First-principles data

crystal & symmetry & case & theory & remark & pair association energy (negative favors association) [eV] \\
\hline
Ta₄ScV₇ & P2/m & far configuration & SCAN+rVV10 & doubtful: it includes the strain energy of another functional's geometry & -0.066 \\
YMgZn₁₁ & C2/m & middle one of the dopant pairs & HSE06 & doubtful: it includes the strain energy of another functional's geometry & -0.025 \\